{"formula": "Tl3BiSe3", "sg": "R3m", "xc": "PBEsol", "remark": "doubtful", "ε(0)": 31}
{"formula": "orthorhombic Y-Sc-Pt compound YSc2Pt", "sg": "Immm", "xc": "r2SCAN", "spectral width of the indefinite-permittivity range [eV]": 0.00, "average interband dielectric loss factor ε″ over the 800–2500 nm band": 27}
{"formula": "monoclinic Mg-Ag-Sn compound MgAg4Sn", "sg": "C2/m", "xc": "r2SCAN", "shortest Mg–Ag distance [angstrom]": 2.89, "Ag–Ag nearest-neighbor distance [angstrom]": 2.91, "shortest Ag–Sn distance [angstrom]": 2.93}
{"formula": "orthorhombic SrYCuTe3 (strontium yttrium copper telluride)", "sg": "Pnma", "xc": "r2SCAN+rVV10", "shortest Cu–Te distance [angstrom]": 2.61, "shortest Y–Te distance [angstrom]": 3.04, "shortest Sr–Te distance [angstrom]": 3.35}
{"formula": "tetragonal SnF4 (tin fluoride)", "sg": "I4/mmm", "xc": "GW (G0W0 from r2SCAN)", "calculated minimum direct band gap [eV]": 7.91, "Z(VBM)": 0.78, "quasiparticle renormalization factor Z at the CBM": 0.86, "calculated band gap in the presence of spin-orbit coupling [eV]": 7.73, "calculated spin-orbit-corrected direct band-gap energy [eV]": 7.90}
{"formula": "triclinic C11H12O5", "sg": "P1", "xc": "r2SCAN+rVV10 shifted to the HSE06 gap", "direct-transition absorption onset at α = 1 × 10⁴ cm⁻¹ [eV]": 4.60, "calculated onset–gap separation (E_onset − E_gap) [eV]": 0.01, "direct-transition absorption onset at α = 10 × 10⁴ cm⁻¹ [eV]": 4.87, "direct absorption coefficient at 589 nm [per μm]": 0.00, "limiting efficiency of a 0.5-micrometre-thick solar cell based on the direct absorption spectrum [%]": 0.0}
{"formula": "tetragonal AgAl2S4 (silver aluminum sulfide)", "sg": "P-42m", "xc": "HSE06", "remark": "without LO-TO splitting", "highest Γ-point phonon frequency [cm^-1]": 443}
{"formula": "double perovskite Sr2ScSbO6", "sg": "P2_1/c", "case": "p-type transport", "xc": "HSE06 with spin–orbit coupling", "thermoelectric power (TEP) at 300 K with doping of 1e+18 per cubic centimetre [μV K⁻¹]": 743, "thermoelectric power (TEP) at 300 K with doping of 1e+19 per cubic centimetre [μV K⁻¹]": 544, "thermoelectric power (TEP) at 300 K with doping of 1e+20 per cubic centimetre [μV K⁻¹]": 347, "thermoelectric power (TEP) at 300 K with doping of 1e+21 per cubic centimetre [μV K⁻¹]": 158}
{"formula": "trigonal SnGeHfO6", "sg": "P312", "xc": "optB88-vdW", "E_form [eV per atom]": -2.4}
{"formula": "monoclinic Ba2CdB2O6", "sg": "C2/m", "case": "(100)-oriented surface, 4.2 Å film", "xc": "PBEsol", "γ_surf [J/m²]": 0.8}
{"formula": "Na3NpHf2N6", "sg": "C2/m", "xc": "r2SCAN", "splitting of the top two valence bands [eV]": 0.48}
{"formula": "Sc2O3 (scandium oxide)", "case": "chlorine diffusing interstitially, bixbyite, singly negative", "xc": "RPA+ on HSE06's orbitals", "remark": "In r2SCAN a form with the displaced host atom further from the guest, or the host further rearranged, lies up to 0.6 eV below the lowest compact form; this method missed its lab check", "E_m (3D) [eV]": 1.85}
{"formula": "LaCoNiAs2", "sg": "P4/nmm", "xc": "r2SCAN with spin–orbit coupling", "μ₀M_spin [T]": 0.14}
{"formula": "amorphous iron-phosphorus (83 at.% Fe and 17 at.% P)", "xc": "r2SCAN", "remark": "a learned potential made the glass; some cells are partly ordered", "mass density [g cm⁻³]": 7.20}
{"formula": "orthorhombic Sr(OH)2", "sg": "Pnma", "xc": "optB86b-vdW", "length of lattice vector a [angstrom]": 9.833, "unit-cell parameter b [angstrom]": 3.901, "lattice parameter c [angstrom]": 6.020}
{"formula": "cubic CuMg3O4 (copper magnesium oxide)", "sg": "Pm-3m", "xc": "HSE06", "calculated minimum direct band gap [eV]": 1.57}